Simulation summary

Crystal	Space group	Theory	Remark	Result	experimental value
LiNiMnO<sub>4</sub>	Imma	r²SCAN+U	-	convex hull distance ΔE<sub>hull</sub> 10 meV per atom; mass per unit volume 4.57 g/cm³	-
PbMnCl<sub>5</sub>	C2/c	r²SCAN+U+rVV10	-	convex hull distance ΔE<sub>hull</sub> 49 meV per atom; mass per unit volume 3.95 g/cm³; SOC-corrected formation energy -1.217 eV atom⁻¹	-
Cu<sub>2</sub>MoO<sub>4</sub>	Fddd	r²SCAN	-	convex hull distance ΔE<sub>hull</sub> 52 meV per atom; cohesive energy 4.90 eV atom⁻¹; mass per unit volume 4.64 g/cm³	-
Rb<sub>3</sub>LaTm<sub>2</sub>S<sub>6</sub>	C2/m	r²SCAN+rVV10	4f levels left out	convex hull distance ΔE<sub>hull</sub> 11 meV per atom; mass per unit volume 4.66 g/cm³	-
AgMo<sub>3</sub>O<sub>6</sub>(PO<sub>4</sub>)<sub>2</sub>	P2<sub>1</sub>/m	r²SCAN+U	-	convex hull distance ΔE<sub>hull</sub> 4 meV per atom; mass per unit volume 4.41 g/cm³	-
C<sub>14</sub>H<sub>20</sub>N<sub>2</sub>NiO<sub>8</sub>S<sub>2</sub>	P-1	r²SCAN+rVV10	-	convex hull distance ΔE<sub>hull</sub> 162 meV per atom; cohesive energy 4.68 eV atom⁻¹; mass per unit volume 1.81 g/cm³	-
CrP<sub>2</sub>O<sub>7</sub>	C2/c	r²SCAN+U	-	convex hull distance ΔE<sub>hull</sub> 41 meV per atom; mass per unit volume 3.29 g/cm³	-
RhPaTe2	P21/m	r²SCAN+rVV10	-	convex hull distance ΔE<sub>hull</sub> 33 meV per atom; cohesive energy 5.30 eV atom⁻¹; mass per unit volume 8.43 g/cm³; SOC-corrected formation energy -0.888 eV atom⁻¹	-
CsPbPdCl<sub>6</sub>	C2	r²SCAN+rVV10	-	convex hull distance ΔE<sub>hull</sub> 121 meV per atom; cohesive energy 3.05 eV atom⁻¹; mass per unit volume 3.74 g/cm³; SOC-corrected formation energy -1.218 eV atom⁻¹	-
Cs<sub>3</sub>CuF<sub>6</sub>	C2/m	r²SCAN	-	convex hull distance ΔE<sub>hull</sub> 0.0 meV per atom; cohesive energy 3.67 eV atom⁻¹; mass per unit volume 4.69 g/cm³	-
K<sub>2</sub>Pb<sub>2</sub>Ti<sub>2</sub>O<sub>7</sub>	P-3	r²SCAN	-	convex hull distance ΔE<sub>hull</sub> 0.0 meV per atom; cohesive energy 5.22 eV atom⁻¹; mass per unit volume 4.75 g/cm³; SOC-corrected formation energy -2.370 eV atom⁻¹	-
C14H16N2O2S4	P21/c	r²SCAN+rVV10	-	convex hull distance ΔE<sub>hull</sub> 204 meV per atom; cohesive energy 4.66 eV atom⁻¹; mass per unit volume 1.60 g/cm³	-
C13H15ClN4O3	P1	r²SCAN+rVV10	-	convex hull distance ΔE<sub>hull</sub> 264 meV per atom; cohesive energy 4.77 eV atom⁻¹; mass per unit volume 1.49 g/cm³	-
KCaPrCl<sub>6</sub>	P-31c	r²SCAN+rVV10	4f levels left out	convex hull distance ΔE<sub>hull</sub> 68 meV per atom; mass per unit volume 2.52 g/cm³	-
LiAsF6·H2O	Imma	r²SCAN	-	convex hull distance ΔE<sub>hull</sub> 0.0 meV per atom; cohesive energy 3.74 eV atom⁻¹; mass per unit volume 2.98 g/cm³	-
C<sub>4</sub>H<sub>12</sub>N<sub>2</sub>O<sub>10</sub>Se<sub>2</sub>V<sub>2</sub>	P2<sub>1</sub>/c	r²SCAN+rVV10	-	convex hull distance ΔE<sub>hull</sub> 232 meV per atom; cohesive energy 4.41 eV atom⁻¹; mass per unit volume 2.88 g/cm³	-
Cs3AgCa2F9	C2/m	r²SCAN	-	convex hull distance ΔE<sub>hull</sub> 28 meV per atom; cohesive energy 4.29 eV atom⁻¹; mass per unit volume 4.61 g/cm³	-
Ag<sub>2</sub>Ru<sub>2</sub>O<sub>7</sub>	C2/m	r²SCAN	-	convex hull distance ΔE<sub>hull</sub> 40 meV per atom; cohesive energy 4.17 eV atom⁻¹; mass per unit volume 5.21 g/cm³	-
CuTcCl<sub>6</sub>	C2/m	r²SCAN+U+rVV10	-	convex hull distance ΔE<sub>hull</sub> 26 meV per atom; mass per unit volume 3.43 g/cm³	-
Ag<sub>2</sub>CrS<sub>2</sub>F	P-3m1	r²SCAN	-	convex hull distance ΔE<sub>hull</sub> 202 meV per atom; cohesive energy 3.53 eV atom⁻¹; mass per unit volume 5.92 g/cm³	-
Ba<sub>3</sub>Y<sub>2</sub>O<sub>6</sub>	I4/mmm	r²SCAN	-	convex hull distance ΔE<sub>hull</sub> 48 meV per atom; cohesive energy 6.09 eV atom⁻¹; mass per unit volume 5.54 g/cm³	-
RaPb<sub>3</sub>Se<sub>4</sub>	Cmmm	r²SCAN+rVV10	-	convex hull distance ΔE<sub>hull</sub> 35 meV per atom; cohesive energy 3.75 eV atom⁻¹; mass per unit volume 7.67 g/cm³; SOC-corrected formation energy -0.946 eV atom⁻¹	-
SrCaRu<sub>2</sub>O<sub>8</sub>	P-3m1	r²SCAN	-	convex hull distance ΔE<sub>hull</sub> 104 meV per atom; cohesive energy 4.98 eV atom⁻¹; mass per unit volume 3.59 g/cm³	-
CaY<sub>2</sub>Se<sub>4</sub>	Cmcm	r²SCAN+rVV10	-	convex hull distance ΔE<sub>hull</sub> 16 meV per atom; cohesive energy 5.32 eV atom⁻¹; mass per unit volume 4.75 g/cm³	CaY2Se4 (Yb3Se4 type): density = 4.47 g/cm³ (X-ray)